Calculated properties

Cmcm TiSi2(021) on Ia-3 Y2O3(110)
functional: r²SCAN+rVV10
remark: this method failed a lab check: work of separation
work of separation: 1.43 J/m²

monoclinic AgInSeS [Cc, #9], (11-1) facet, top layer Se, then In, from the bulk band edges
functional: r²SCAN+rVV10
surface electron affinity: 5.10 eV